Calculated properties

We ran r²SCAN+rVV10 on Br₅Na₂Sc in Cmcm and found that its conduction-band effective mass is 3.40 m0. When AgMg₃ in Pmmn is calculated with r2SCAN, the imaginary dielectric function ε2 (interband only) at 0.5 eV is 32, the imaginary dielectric function ε2 (interband only) at 0.75 eV is 14, the imaginary dielectric function ε2 (interband only) at 1 eV is 15, the imaginary dielectric function ε2 (interband only) at 1.25 eV is 26, the imaginary dielectric function ε2 (interband only) at 1.5 eV is 56 and the imaginary dielectric function ε2 (interband only) at 2 eV is 20.